Simulation summary

Crystal & Method & Result \\
\hline
tetragonal Hf$_{2}$Ge(112)/monoclinic tantalum pentoxide (100) & r2SCAN+rVV10 & smallest cross-interface atomic separation 2.05 angstrom; dipole-induced potential shift at the interface -1.41 eV \\
silica(101) (P4$_{1}$2$_{1}$2)/tetragonal silver aluminum sulfide (110) & r2SCAN+rVV10 & smallest cross-interface atomic separation 1.72 angstrom \\
fcc cobalt(111)/hexagonal tungsten diselenide (0001) & r2SCAN+rVV10 & smallest cross-interface atomic separation 2.40 angstrom; dipole-induced potential shift at the interface 0.83 eV \\
Pnnm CuSe2(010) on R-3c Ga2O3(10-11) & r2SCAN+rVV10 & smallest cross-interface atomic separation 2.21 angstrom; dipole-induced potential shift at the interface -0.724 eV \\
cubic carbon(100)/tetragonal tin(IV) fluoride (001) & r2SCAN+rVV10 & smallest cross-interface atomic separation 2.56 angstrom \\
orthorhombic CaAg(010)/monoclinic yttrium orthosilicate (11$\bar{1}$) & r2SCAN+rVV10 & smallest cross-interface atomic separation 2.21 angstrom; dipole-induced potential shift at the interface 1.07 eV \\
β-MoTe$_{2}$(001)/tetragonal germanium dioxide (100) & r2SCAN+rVV10 & smallest cross-interface atomic separation 3.06 angstrom; dipole-induced potential shift at the interface -1.00 eV \\
hexagonal yttrium diboride (11$\bar{2}$0)/orthorhombic palladium diselenide (001) & r2SCAN+rVV10 & smallest cross-interface atomic separation 2.03 angstrom; dipole-induced potential shift at the interface -1.80 eV \\
Pm-3m AuZn(100) on P63mc GaN(10-10) & r2SCAN+rVV10 & smallest cross-interface atomic separation 1.96 angstrom; dipole-induced potential shift at the interface -0.801 eV \\
Pm-3m TaIr3(100) on Pm-3m SrTiO3(100) & r2SCAN+rVV10 & smallest cross-interface atomic separation 2.07 angstrom; dipole-induced potential shift at the interface 0.934 eV \\
tetragonal AgLaOS(001)/tetragonal calcium peroxide (001) & r2SCAN+rVV10 & smallest cross-interface atomic separation 2.39 angstrom \\
cubic ruthenium aluminide (110)/hexagonal neodymium oxide (0001) & r2SCAN+rVV10 & smallest cross-interface atomic separation 1.91 angstrom; dipole-induced potential shift at the interface 1.78 eV \\
cubic YPd$_{3}$(100)/tetragonal magnesium fluoride (100) & r2SCAN+rVV10 & smallest cross-interface atomic separation 2.26 angstrom; dipole-induced potential shift at the interface -0.22 eV \\
hexagonal palladium silicide (11$\bar{2}$1)/rhombohedral Ba$_{3}$As$_{2}$O$_{8}$(0001) & r2SCAN+rVV10 & smallest cross-interface atomic separation 1.80 angstrom; dipole-induced potential shift at the interface 3.44 eV \\
Pm-3n Nb3Sn(111) on P-3m1 Tm2O2S(0001) & r2SCAN+rVV10 & smallest cross-interface atomic separation 2.09 angstrom; dipole-induced potential shift at the interface 0.503 eV \\
tetragonal Mo$_{3}$B$_{2}$(110)/rhombohedral RbTbSe$_{2}$(10$\bar{1}$4) & r2SCAN+rVV10 & smallest cross-interface atomic separation 2.70 angstrom; dipole-induced potential shift at the interface 2.11 eV \\